Calculations on powellite (calcium molybdate) with r2SCAN yield a Fröhlich α for holes of 4.6 and an electron polaron coupling constant α of 4.7.
Calculations on CuPt-ordered InGaP2 in R3m with r2SCAN yield a Fröhlich α for holes of 0.25 and an electron polaron coupling constant α of 0.13.
Calculations on SrZnAsO in No. 164 with r2SCAN yield a Fröhlich α for holes of 0.94 and an electron polaron coupling constant α of 0.53.
Calculations on monoclinic strontium aluminate with r2SCAN yield a Fröhlich α for holes of 9.3 and an electron polaron coupling constant α of 2.9.